DFT results

tetragonal CoFeMgP$_{2}$ (I$\bar{4}$m2, No. 119) by r2SCAN → volume of the conventional unit cell 125.5 Å³, number of formula units Z 2
orthorhombic indium monosulfide (Pnnm, No. 58) by PBEsol → cell volume V (Z = 4) 184.7 Å³
Cu2AlTe3 (Cmc21) by PBEsol → unit cell volume 621.8 Å³, number of atoms in the cell 24
monoclinic Fe$_{2}$Cs$_{3}$I$_{2}$Cl$_{7}$ (C2/m, No. 12) by r2SCAN+U+rVV10 → unit cell volume (Z = 2) 878.9 Å³, volume per atom 31.39 Å³
rhombohedral Sc$_{4}$Sb$_{3}$AsO$_{12}$ (R3m, No. 160) by PBEsol → cell volume V (hexagonal axes) 869.1 Å³, number of atoms in the cell 60, volume per atom 14.49 Å³
RbYSe2 (R-3m) by WC → volume of the unit cell (hexagonal axes) 355.2 Å³, number of atoms in the cell 12
rhombohedral Ga$_{2}$InB$_{2}$Sb$_{5}$ (R3m, No. 160) by HSE12s → unit cell volume (hexagonal axes) 761.9 Å³, number of atoms in the cell 30, volume per atom 25.40 Å³
cubic SnRuCoHf (F$\bar{4}$3m, No. 216) by r2SCAN → cell volume V (16 atoms) 255.4 Å³
hexagonal Ag$_{2}$Ca (P6/mmm, No. 191) by HSE06 → volume of the unit cell (Z = 1) 73.51 Å³, volume per atom 24.50 Å³
tetragonal palladium(II) selenide (P4$_{2}$/mmc, No. 131) by PBE → unit cell volume (Z = 2) 90.64 Å³
Sc2BiAlO6 (R3) by SevenNet-0 (machine-learned potential) → unit cell volume (hexagonal axes) 364.4 Å³, number of atoms in the cell 30
orthorhombic GaIn$_{2}$SbAs$_{2}$ (Imm2, No. 44) by PBE → volume of the unit cell (12 atoms) 354.5 Å³